Calculated properties

When NaBi₄S₇ (sodium bismuth sulfide) (R-3m) is calculated with r2SCAN+rVV10, the cell volume V (hexagonal axes, 36 atoms) is 909.7 Å³.
We ran GGA-PBE on cubic CZr and found that its unit cell volume is 103.8 Å³ and its number of atoms in the cell is 8.
We ran r2SCAN+rVV10 on Zr6Ti4AgAu (I4/mmm) and found that its unit cell volume (Z = 2) is 478.7 Å³.
We ran r2SCAN+rVV10 on Sc2As (P4/nmm) and found that its conventional cell volume (6 atoms) is 117.7 Å³.